DFT results

At the r2SCAN+rVV10 level, AgAuSe4 (P21/m) shows a distance to the convex hull of 0.0 meV per atom, an E_coh of 3.06 eV atom⁻¹, an electronic DOS g(EF) of 0.01 per eV per atom, an unrenormalised electronic heat capacity coefficient of 0.12 mJ/(mol K²), a ρ of 7.37 g/cm^3 and a formation energy per atom including spin-orbit coupling of -0.096 eV atom⁻¹. According to r2SCAN, Sc5IrIn4 (P4/mmm) has a distance to the convex hull of 4 meV per atom, an E_coh of 4.35 eV atom⁻¹, an electronic DOS g(EF) of 0.45 per eV per atom, an unrenormalised electronic heat capacity coefficient of 10.6 mJ/(mol K²), a ρ of 6.87 g/cm^3 and a formation energy per atom including spin-orbit coupling of -0.667 eV atom⁻¹. At the r2SCAN+rVV10 level, Y4BiSb2Se (P2/m) shows a distance to the convex hull of 13 meV per atom, an E_coh of 5.02 eV atom⁻¹, an electronic DOS g(EF) of 0.24 per eV per atom, an unrenormalised electronic heat capacity coefficient of 4.56 mJ/(mol K²), a ρ of 6.45 g/cm^3 and a formation energy per atom including spin-orbit coupling of -1.494 eV atom⁻¹. According to r2SCAN, CeCuAl (P-62m) has a distance to the convex hull of 5 meV per atom, an E_coh of 4.18 eV atom⁻¹, an electronic DOS g(EF) of 0.96 per eV per atom, an unrenormalised electronic heat capacity coefficient of 6.81 mJ/(mol K²) and a ρ of 6.34 g/cm^3.